Computed values

Q: What does MS2 give for δ-Er2S3 (P21/m)?
A: The unit cell volume (Z = 6) is 683.7 Å³.

Task: estimate the DFT (PBEsol) result for CrHf4NbN6 (P-3m1).
Answer: cell volume V 129.1 Å³ and number of formula units Z 1

Q: What does r2SCAN meta-GGA give for MgHg3Se4 (Fmm2)?
A: The volume of the unit cell (32 atoms) is 919.8 Å³.

Q: What does DFT (PBEsol) give for CdZnS2 (P-4m2)?
A: The cell volume V is 86.92 Å³ and the number of formula units Z is 1.

Q: What does PET-OMat-S (machine-learned potential) give for Hf3ZrN4 (Cmmm)?
A: The volume of the unit cell is 188.4 Å³ and the number of formula units Z is 2.

Task: estimate the PBE+D3 result for VCo3 (P63/mmc).
Answer: conventional cell volume (Z = 6) 252.0 Å³

Q: What does r2SCAN meta-GGA give for YAgTe2 (P-3m1)?
A: The conventional cell volume is 115.7 Å³ and the number of formula units Z is 1.

Task: estimate the r2SCAN meta-GGA result for Re5OsC2 (P-6m2).
Answer: conventional cell volume (Z = 1) 98.00 Å³

Task: estimate the PET-OMat-S (machine-learned potential) result for AlN (F-43m).
Answer: unit-cell volume (8 atoms) 85.28 Å³ and volume per atom 10.66 Å³

Q: What does DFT-LDA give for Ca4Pt (Pm-3m)?
A: The cell volume V is 164.3 Å³, the number of formula units Z is 1 and the volume per atom is 32.86 Å³.

Q: What does PET-OMAD-S (machine-learned potential) give for ZrTa2B6 (R-3m)?
A: The volume of the conventional unit cell (hexagonal axes, Z = 3) is 251.6 Å³ and the volume per atom is 9.319 Å³.

Q: What does r2SCAN meta-GGA give for Ca2NiCd3Ga4 (P-4m2)?
A: The unit cell volume is 208.6 Å³, the number of atoms in the cell is 10 and the volume per atom is 20.86 Å³.